Formula, Symmetry, Theory, Remark, Result
V2MoFe, Fm-3m, PBEsol, without LO-TO splitting, highest Γ-point phonon frequency 269 cm-1
V-Cr-Ni compound V2CrNi, "P4/mmm, #123", r²SCAN, -, λ_dip (reflectance) 530 nm; dip reflectivity R_dip 54 %